{"formula": "cubic Laves phase Pt₂Na", "xc": "PBEsol", "longitudinal speed of sound in a polycrystal [km/s]": 4.319, "transverse speed of sound in a polycrystal [km/s]": 2.422, "elastic Debye temperature [K]": 309.6}
{"formula": "rhombohedral barium hydride nitride", "sg": "R-3m, #166", "case": "+0.5% biaxial strain parallel to (0001)", "xc": "PBEsol", "strain normal to the (0001) plane [%]": -0.367}
{"formula": "UTeO6", "sg": "Cmcm", "xc": "HSE06+D3", "volume [Å³ per atom]": 17.1}
{"formula": "wurtzite boron monophosphide", "sg": "P6₃mc, #186", "experiment": "BP (cubic, F-43m): formation enthalpy -0.629 eV/atom (295 K, from violet phosphorus)", "xc": "PET-MAD-S 1.6 (machine-learned potential)", "formation energy [eV per atom]": -0.47}
{"formula": "orthorhombic CrMnLiF₆", "sg": "Immm, #71", "xc": "PBE", "lead of parallel spins over the best other order [meV per magnetic atom]": 7}
{"formula": "orthorhombic NiCoSi", "sg": "Pnma, #62", "xc": "PBE", "formation energy [eV per atom]": -0.49}
{"formula": "rhombohedral IrLi₃Si", "sg": "R3m, #160", "xc": "r2SCAN", "volume [Å³ per atom]": 13.3}
{"formula": "rhombohedral LuTlF₆", "sg": "R-3, #148", "xc": "r2SCAN", "static dielectric constant": 7.5}